1. tetragonal Ni2Pd3Cu2Au (P-4m2), u: 4.0, double counting: fixed, bands: r2scan, kelvin: 600: r²SCAN+DMFT at 600 K with U = 4 eV and a fixed double counting minimum of the magnetic-ion character at the VBM and at the CBM (DMFT, 0 if gapless or if the gap is set by a wide band) 0.00 %
2. monoclinic LiSn2BrCl4 (C2/m), vacant Br site: hybrid DFT (HSE06) (remark: By its imaginary polar vibration the perfect crystal would distort at 0 K, and these numbers are for the undistorted form) transition level ε(+/-) measured from the VBM 2.38 eV, transition level ε(+/-) measured down from the CBM 1.05 eV
3. orthorhombic Y2Fe2Al (Immm): DFT (r2SCAN) crystal density 5.24 g/cm³, energy relative to competing phases 109 meV atom⁻¹, cohesion energy 4.33 eV atom⁻¹, total DOS at the Fermi energy 0.68 per eV per atom
4. Ti2Pt2GaSb (I-42d): DFT (r2SCAN) vibrational free energy at 50 K 32 meV atom⁻¹, vibrational free energy at 100 K 29 meV atom⁻¹, vibrational free energy at 200 K 11 meV atom⁻¹, vibrational free energy at 298 K -17 meV atom⁻¹, vibrational free energy at 600 K -147 meV atom⁻¹, vibrational free energy at 1000 K -378 meV atom⁻¹
5. orthorhombic AuCrSnSe3 (Cmcm): DFT (r2SCAN) density of states at the Fermi energy including spin-orbit interaction 0.24 per eV per atom
6. Y3PdSi2 (Pnma): DFT (r2SCAN) energy above the convex hull 6 meV atom⁻¹, cohesion energy 5.20 eV atom⁻¹, crystal density 5.18 g/cm³
7. tetragonal SrCa2Pd2 (P4/mbm): DFT (r2SCAN) CIELAB lightness L* 77, CIE 1976 a* coordinate 1, yellowness (b*) 6, chroma (C*ab) 6
8. orthorhombic Ni3Sn2In (Cmcm): PET-OMat-S (machine-learned potential) (remark: without LO-TO splitting) maximum zone-center phonon frequency (no LO-TO splitting) 251 cm^-1